YSc3Ir7Ge6 (space group Im-3m, no. 229), random solid solution
functional: DFT (r2SCAN)
E_f: -0.93 eV per atom

AuCuAgS2 (space group P4/mmm), 1 + 1 superlattice
functional: MS0
E_f: 0.05 eV per atom

tetragonal KGaTe2 (space group I-42d, no. 122)
functional: PET-MAD-S 1.6 (machine-learned potential)
E_f: -0.84 eV per atom

monoclinic MgZnTe2 (space group Cm, no. 8)
functional: r2SCAN+rVV10
E_f: -0.76 eV per atom

monoclinic CsCrAs2O7 (space group P21/c, no. 14)
functional: r2SCAN+U
E_f: -1.82 eV per atom

cubic Sc4Pt4BiSb3 (space group P-43m, no. 215)
functional: DFT (r2SCAN)
E_f: -1.25 eV per atom

monoclinic HfPt2S2Se4 (space group C2/m, no. 12)
functional: r2SCAN+D3(BJ)
E_f: -0.86 eV per atom

tetragonal TiIrRhGa (space group I-4m2, no. 119)
functional: PET-MAD-S 1.6 (machine-learned potential)
E_f: -0.92 eV per atom